Simulation summary

- ScMgIr (I4mm): r2SCAN real part of the relative permittivity at 633 nm -0.57, imaginary permittivity ε″ at 633 nm 13
- La2Rh4AlGe3 (P-4m2): r2SCAN real part of the relative permittivity at 633 nm 0.53, imaginary permittivity ε″ at 633 nm 14
- orthorhombic Sc3InO (Cmcm): r2SCAN real part of the relative permittivity at 633 nm 3.7, imaginary permittivity ε″ at 633 nm 13
- ScAu3Al7 (R-3c): r2SCAN real part of the relative permittivity at 633 nm 5.2, imaginary permittivity ε″ at 633 nm 28
- tetragonal Nb2Ni2Zn (P4/mbm): r2SCAN real part of the relative permittivity at 633 nm 6.7, imaginary permittivity ε″ at 633 nm 32
- orthorhombic Cu2HgSnTe2Se2 (Fmm2): r²SCAN+rVV10 real part of the relative permittivity at 633 nm 8.8, imaginary permittivity ε″ at 633 nm 6.8
- cubic Rh3Pt (Pm-3m): r2SCAN real part of the relative permittivity at 633 nm -32, imaginary permittivity ε″ at 633 nm 30
- VAgAu2 (P4/mmm): r2SCAN real part of the relative permittivity at 633 nm -9.0, imaginary permittivity ε″ at 633 nm 23